According to r2SCAN, InCuPr (P-62m) (remark: metallic, and in good metals electrons carry most of the heat) has a Wiedemann–Franz estimate of κe at T = 300 K of 11 W m⁻¹ K⁻¹, a B/G of 2.36, a P-wave velocity VP of 3.83 km/s, a shear-wave speed cs of 1.99 km/s, a vm of 2.23 km/s, a ΘD of 234 K and a lower limit of lattice thermal conductivity of 0.54 W m⁻¹ K⁻¹.